DFT results

Crystal; Symmetry; Functional; Result
KGdGeS4; P21; r²SCAN+rVV10 shifted to the HSE06 gap; "refractive index in the long-wavelength limit 2.21; optical dielectric constant 4.90; RI at 589 nm 2.31; birefringence in the long-wavelength limit 0.102; double refraction for 589 nm light 0.125; Abbe's number 18"
Rb3Sr2NpO6; C2/m; r²SCAN shifted to the HSE06 gap; "refractive index in the long-wavelength limit 1.79; optical dielectric constant 3.22; RI at 589 nm 1.82; birefringence in the long-wavelength limit 0.042; double refraction for 589 nm light 0.047; Abbe's number 36"
trigonal Al2CrF9; P-3m1; r²SCAN+U shifted to the HSE06 gap; "refractive index in the long-wavelength limit 1.40; optical dielectric constant 1.95; RI at 589 nm 1.40; birefringence in the long-wavelength limit 0.003; double refraction for 589 nm light 0.003; Abbe's number 93"
C11H19N4O4P; P-1; r²SCAN+rVV10 shifted to the HSE06 gap; "refractive index in the long-wavelength limit 1.66; optical dielectric constant 2.75; RI at 589 nm 1.68; birefringence in the long-wavelength limit 0.109; double refraction for 589 nm light 0.118; Abbe's number 41"
triclinic Na6RhF12; P-1; r²SCAN shifted to the HSE06 gap; "refractive index in the long-wavelength limit 2.34; optical dielectric constant 5.47; birefringence in the long-wavelength limit 1.099; double refraction for 589 nm light 0.521; lowest photon energy with direct absorption coefficient α_dir ≥ 1 μm⁻¹ 0.77 eV; calculated onset energy in excess of the band gap Eg 0.02 eV"
α-Y2NCl3; -; r²SCAN shifted to the HSE06 gap; "refractive index in the long-wavelength limit 2.00; optical dielectric constant 3.99; RI at 589 nm 2.05; birefringence in the long-wavelength limit 0.048; double refraction for 589 nm light 0.055; Abbe's number 29"
C12H16S2; Pc; r²SCAN+rVV10 shifted to the HSE06 gap; "refractive index in the long-wavelength limit 1.77; optical dielectric constant 3.14; RI at 589 nm 1.81; birefringence in the long-wavelength limit 0.262; double refraction for 589 nm light 0.291; Abbe's number 33"
triclinic C16H13BrO; P-1; r²SCAN+rVV10 shifted to the HSE06 gap; "refractive index in the long-wavelength limit 1.88; optical dielectric constant 3.53; RI at 589 nm 1.97; birefringence in the long-wavelength limit 0.551; double refraction for 589 nm light 0.693; Abbe's number 11"
SrHf(AsO4)2; C2/m; r²SCAN shifted to the HSE06 gap; "refractive index in the long-wavelength limit 1.73; optical dielectric constant 2.99; RI at 589 nm 1.75; birefringence in the long-wavelength limit 0.044; double refraction for 589 nm light 0.045; Abbe's number 53"
triclinic Sr3Si2B6O16; P-1; r²SCAN shifted to the HSE06 gap; "refractive index in the long-wavelength limit 1.65; optical dielectric constant 2.73; RI at 589 nm 1.66; birefringence in the long-wavelength limit 0.024; double refraction for 589 nm light 0.025; Abbe's number 86"
tetragonal UOBr4; I4/m; r²SCAN+rVV10 shifted to the HSE06 gap; "refractive index in the long-wavelength limit 2.19; optical dielectric constant 4.80; RI at 589 nm 2.42; birefringence in the long-wavelength limit 0.305; double refraction for 589 nm light 0.453; lowest photon energy with direct absorption coefficient α_dir ≥ 1 μm⁻¹ 2.48 eV"
monoclinic Sr2SnSe4; P21/c; r²SCAN+rVV10 shifted to the HSE06 gap; "refractive index in the long-wavelength limit 2.50; optical dielectric constant 6.23; RI at 589 nm 2.83; birefringence in the long-wavelength limit 0.170; double refraction for 589 nm light 0.374; lowest photon energy with direct absorption coefficient α_dir ≥ 1 μm⁻¹ 2.18 eV"
monoclinic ScOF; P21/c; r²SCAN shifted to the HSE06 gap; "refractive index in the long-wavelength limit 1.81; optical dielectric constant 3.29; RI at 589 nm 1.84; birefringence in the long-wavelength limit 0.105; double refraction for 589 nm light 0.114; Abbe's number 48"
monoclinic YW2MoO8; P2/c; r²SCAN+U shifted to the HSE06 gap; "refractive index in the long-wavelength limit 2.41; optical dielectric constant 5.81; RI at 589 nm 2.47; birefringence in the long-wavelength limit 0.108; double refraction for 589 nm light 0.287; lowest photon energy with direct absorption coefficient α_dir ≥ 1 μm⁻¹ 1.59 eV"
C8H20F4O4Te; P21; r²SCAN+rVV10 shifted to the HSE06 gap; "refractive index in the long-wavelength limit 1.55; optical dielectric constant 2.40; RI at 589 nm 1.56; birefringence in the long-wavelength limit 0.023; double refraction for 589 nm light 0.023; Abbe's number 55"
monoclinic BiMgF5; P21/c; r²SCAN shifted to the HSE06 gap; "refractive index in the long-wavelength limit 1.59; optical dielectric constant 2.54; RI at 589 nm 1.61; birefringence in the long-wavelength limit 0.030; double refraction for 589 nm light 0.031; Abbe's number 50"
LiScOSe; I-4m2; r²SCAN shifted to the HSE06 gap; "refractive index in the long-wavelength limit 2.28; optical dielectric constant 5.18; RI at 589 nm 2.39; birefringence in the long-wavelength limit 0.024; double refraction for 589 nm light 0.038; lowest photon energy with direct absorption coefficient α_dir ≥ 1 μm⁻¹ 3.31 eV"
Sr24Ta8O43; P1; r²SCAN shifted to the HSE06 gap; "refractive index in the long-wavelength limit 1.95; optical dielectric constant 3.81; RI at 589 nm 2.06"
triclinic C28H26Si2; P-1; r²SCAN+rVV10 shifted to the HSE06 gap; "refractive index in the long-wavelength limit 2.10; optical dielectric constant 4.41; birefringence in the long-wavelength limit 1.051; double refraction for 589 nm light 2.158; lowest photon energy with direct absorption coefficient α_dir ≥ 1 μm⁻¹ 1.53 eV"
Ba2PbWO6; C2/m; r²SCAN shifted to the HSE06 gap+SOC; "refractive index in the long-wavelength limit 2.29; optical dielectric constant 5.23; RI at 589 nm 2.42; birefringence in the long-wavelength limit 0.026; double refraction for 589 nm light 0.025; lowest photon energy with direct absorption coefficient α_dir ≥ 1 μm⁻¹ 2.78 eV"
trigonal ordered Cs0.5Rb0.5PbSb; P3m1; r²SCAN shifted to the HSE06 gap+SOC; "refractive index in the long-wavelength limit 3.75; optical dielectric constant 14.1; RI at 589 nm 3.65; birefringence in the long-wavelength limit 0.940; double refraction for 589 nm light 0.978; lowest photon energy with direct absorption coefficient α_dir ≥ 1 μm⁻¹ 0.38 eV"
triclinic K2BiHCl6; P1; r²SCAN+rVV10 shifted to the HSE06 gap; "refractive index in the long-wavelength limit 1.79; optical dielectric constant 3.19; RI at 589 nm 1.83; birefringence in the long-wavelength limit 0.069; double refraction for 589 nm light 0.075; Abbe's number 25"
monoclinic Li3PoO3(OH); P21/m; r²SCAN shifted to the HSE06 gap+SOC; "refractive index in the long-wavelength limit 1.88; optical dielectric constant 3.54; RI at 589 nm 1.93; birefringence in the long-wavelength limit 0.084; double refraction for 589 nm light 0.097; Abbe's number 25"
tetragonal RbNaCdTe2; I-4m2; r²SCAN+rVV10 shifted to the HSE06 gap; "refractive index in the long-wavelength limit 2.40; optical dielectric constant 5.76; RI at 589 nm 2.74; birefringence in the long-wavelength limit 0.075; double refraction for 589 nm light 0.150; lowest photon energy with direct absorption coefficient α_dir ≥ 1 μm⁻¹ 1.95 eV"